Computed values

Compound & Space group & Case & Method & Remark & Result & measured \\
\hline
Mg8Rh & I4/mmm & - & r2SCAN & metallic, and in good metals electrons carry most of the heat & bulk modulus divided by modulus of rigidity 1.83; compressional wave velocity 5.49 km/s; transverse elastic wave velocity vt 3.09 km/s; average sound speed v_avg 3.43 km/s; TD 376 K; minimum phonon thermal conductivity 0.88 W/m·K & - \\
TiTaGe & I4/mmm & - & PBEsol & - & formation enthalpy -0.52 eV/atom & - \\
NH4NO3 & P-42_1m & - & r2SCAN+rVV10 & - & energy above hull (E_hull) 209 meV atom⁻¹; cohesive energy per atom 3.62 eV/atom; theoretical density 1.82 g cm⁻³ & density = 1.666 g/cm³ (tetragonal, stable 84 to 125 C); NH4NO3 (solid, Pmmn): cohesive energy = 2929.1 kJ/mol, or 3.3731 eV per atom (298 K) \\
BaRh2Si9 & C2/c & hole-type charge carriers & r2SCAN + spin-orbit coupling & The undoped crystal's own electrons and holes change the coefficient by 10 μV/K or more up to 10¹⁹ per cm³ at 300 K, up to 10²⁰ at 600 K and up to 10²⁰ at 900 K, and the second set's often at heavier doping and lower temperature too. Those values hang on the gap, and on giving electrons and holes the same relaxation time. HSE06 gives these bands a gap of 0.33 eV & maximum power factor divided by relaxation time at 300 K 20 ×10¹⁰ W/(m K² s); maximum power factor divided by relaxation time at 600 K 42 ×10¹⁰ W/(m K² s); maximum power factor divided by relaxation time at 900 K 50 ×10¹⁰ W/(m K² s) & - \\
tetradymite (Bi2Te2S) & - & - & r2SCAN+rVV10 & - & energy above hull (E_hull) 0.0 meV atom⁻¹; cohesive energy per atom 2.98 eV/atom; theoretical density 7.34 g cm⁻³; DFT+SOC formation energy -0.252 eV/atom & density = 7.3 g/cm³ (tetradymite) \\
Ge2SiS4 & P21/c & N on S's site, site 4e at 0.19 0.62 0.71, in the growth that favours it most & r2SCAN+rVV10 with HSE06 band edges & - & formation energy ΔEf with the Fermi level at the center of the bandgap 1.56 eV & - \\
ordered AlSe0.5S0.5 & P2/m & - & HLE16 & doubtful & effective mass of electrons 0.86 m_e & - \\
BaSe3 & P-42_1m & vacancy on the Se sublattice, 4e site (0.19, 0.69, 0.48) & DD-RSH-CAM & further charges may be stable & (0/+) defect level above the top of the valence band 0.40 eV; (0/+) defect level below the bottom of the conduction band 1.75 eV & - \\
CuSn2O3 & P-1 & - & r2SCAN+rVV10 & - & formation enthalpy -1.17 eV/atom & - \\
Y3Ru2In & P4/mmm & (110) biaxial strain, ε = +2% & r2SCAN & without LO-TO splitting & highest optical phonon frequency at Γ 209 cm-1 & - \\
C12H14N4S2 & P-1 & - & r2SCAN+rVV10 & - & hole effective mass at 7° from [1−11] 0.97 m_e; hole effective mass mh* at 17° from [100] 4.2 m_e; hole effective mass at 10° from [1−1−1] 14 m_e & - \\
Ca2TlInBr5Cl & P1 & - & optB88-vdW & - & effective mass of electrons 0.78 m_e & - \\
K4CaRhNb4O15 & P4/m & double counting: following, bands: pbesol, kelvin: 600 & PBEsol+DMFT at 600 K & - & magnetic-ion character at the poorer band edge in DMFT, set to 0 if gapless or if a wide band determines the gap 0.00 % & - \\
VCrRhPt & I-4m2 & - & r2SCAN + spin-orbit coupling & - & magnetocrystalline anisotropy constant -1.62 MJ/m³; E_MCA -0.28 meV per magnetic atom & - \\
Al2B3N4As & Imm2 & in the Al2B3N4P lattice & HSE06 & - & theoretical lowest direct bandgap 1.171 eV & - \\
LaY2Pt & Cmcm & - & r2SCAN & - & maximum ρλ over the transport axes 29.9 ×10⁻¹⁶ Ω m²; current spin polarisation P 9 % & - \\
Hf2N2Se & Immm & in the Hf2N2S lattice & HSE06+BSE & - & binding energy of the lowest Q = 0 exciton 0.218 eV; EX (lowest bright state) 2.689 eV; n at 589 nm including e–h interaction 3.045 & - \\
Ru4Al3Ge & P4/mmm & in the Fe4Al3Ge lattice & PBEsol+DMFT & - & theoretical band gap 0.00 eV & - \\
KNbO3 & Pm-3m & under uniaxial strain of +0.5% in the [001] direction & r2SCAN+D3(BJ)-ATM & - & energy difference ΔE with respect to the unstrained lattice 0.397 meV atom⁻¹; uniaxial tensile stress (negative in compression) 1.984 GPa & - \\
Ti3Sb & Cmcm & - & r2SCAN & - & stiffness matrix element C11 186 GPa; stiffness matrix element C12 84.3 GPa; stiffness matrix element C13 88.3 GPa; stiffness matrix element C22 206 GPa; stiffness matrix element C23 53.9 GPa; stiffness matrix element C33 222 GPa & - \\
TiNiZn & Cmcm & - & r2SCAN & - & maximum ρλ over the transport axes 21.4 ×10⁻¹⁶ Ω m² & - \\
MgAs2Se4 & R-3m & - & r2SCAN+rVV10 & - & specific heat cv at 298 K 0.341 J/g·K & - \\
Si2CGe & I-42d & -0.75% biaxial strain in the (001) plane & r2SCAN0 & - & theoretical lowest direct bandgap 2.059 eV & - \\
ZnCoSnO4 & Imma & - & r2SCAN+U shifted to the HSE06 gap & - & a-axis refractive index at 589 nm 1.99; nb(589 nm) 2.04; refractive index at 589 nm for light polarized along c 2.02 & - \\
LaHBrI & R3m & - & rVV10 & - & lowest Γ-point phonon frequency excluding acoustic modes (imaginary reported as negative) 78.56 cm-1 & - \\
zabuyelite (Li2CO3) & - & - & r2SCAN & - & phonon thermal conductivity κph in the direction where it is highest, from the Boltzmann equation with r2SCAN at 300 K 9.35 W/m·K & - \\
LaMnN2 & Pmmn & - & r2SCAN & - & nearest-neighbour Mn–N distance 1.96 angstrom; nearest-neighbour La–N distance 2.49 angstrom & - \\
Sc7V8MoO32 & C2 & - & r2SCAN & - & compression modulus 154 GPa & - \\
AlRuF6 & R-3 & - & r2SCAN & - & energy above hull (E_hull) 43 meV atom⁻¹; cohesive energy per atom 4.71 eV/atom; theoretical density 4.40 g cm⁻³ & - \\
Ag2HgF4 & Imma & - & r2SCAN & - & energy above hull (E_hull) 68 meV atom⁻¹; cohesive energy per atom 2.67 eV/atom; theoretical density 7.03 g cm⁻³; DFT+SOC formation energy -1.275 eV/atom & - \\
AuIn5Te8 & C2 & - & r2SCAN+rVV10 and r2SCAN & - & stiffness matrix element C46 -0.2 GPa & - \\
Th2IrBr2 & R-3m & - & r2SCAN+rVV10 & - & EFG asymmetry parameter η at the Th site 0.00; EFG asymmetry parameter η at the Br site 0.00 & - \\